We ran HSE06 hybrid DFT on Li3Lu2ScPt3Sn3 (Imm2, #44) (constrained to the Li3Lu2ScPt3Ge3 lattice) and found that its theoretical direct band gap is 1.375 eV.
We ran HSE06 hybrid DFT on CsBrF2 (Pnnm, #58) (pressure: 2 GPa) and found that its theoretical direct band gap is 5.283 eV.
When ZrSn2SSe5 (P3m1) is calculated with DD-r2SCANH, the theoretical direct band gap is 1.768 eV.
When GaAlN2 (R3m) is calculated with DD-RSH-CAM, the theoretical direct band gap is 4.591 eV.
We ran GW (G0W0@r2SCAN) on GeAs2Te4 (R-3m, #166) (remark: doubtful) and found that its theoretical direct band gap is 0.495 eV.
We ran TPSSh on Bi3SbSeTe5 (R3m) (at 1 GPa) and found that its theoretical direct band gap is 0.662 eV.
We ran HSE06 hybrid DFT on BaInGeH (P3m1) and found that its theoretical direct band gap is 0.820 eV.
We ran GW (G0W0@r2SCAN) on In2Se2S (Cm, #8) and found that its theoretical direct band gap is 1.837 eV.
When sodium antimonate (NaSbO3) (Cmcm, #63) is calculated with DFT (PBEsol), the theoretical direct band gap is 0.997 eV. In the lab, NaSbO3 (ilmenite, R-3) shows a band gap of 3.6 eV.
When monosilane (SiH4) (C2/c, #15) (pressure: 2 GPa) is calculated with GW (G0W0@HSE06), the theoretical direct band gap is 9.064 eV.
We ran HSE06 hybrid DFT on Pb4CdS3Se2 (R3m, #160) ((11-20)-plane biaxial strain: +1.5%) and found that its theoretical direct band gap is 1.182 eV, its strain energy Es is 1.644 meV/atom and its mean in-plane normal stress in the tension-positive convention is 0.459 GPa.
We ran GW (G0W0@HSE06) on Ca2PF (Pmmn, #59) (under biaxial strain of +3% in the (001) plane, other dimensions fixed) and found that its theoretical direct band gap is 2.601 eV.
We ran r2SCAN meta-GGA on Li2InSbSe4 (100) (I-4m2, #119) (thickness t = 11.1 Å) and found that its theoretical direct band gap is 0.634 eV.
We ran HSE06 hybrid DFT on Rb2SnBrI3 (Immm) and found that its theoretical direct band gap is 1.282 eV.
When CdAlGaSe3Te (P1, #1) (under biaxial strain of +3% in the (100) plane, other dimensions fixed) is calculated with SOGGA, the theoretical direct band gap is 1.490 eV.
We ran DD-RSH-CAM on ordered Ga0.875Al0.125S (P3m1, #156) (under uniaxial strain of -0.5% in the [11-20] direction) and found that its theoretical direct band gap is 3.322 eV.